CsRu(CN)₃ [I4̄3m, No. 217], (110)-oriented surface by r2SCAN+rVV10 → surface energy per unit area 0.86 J/m^2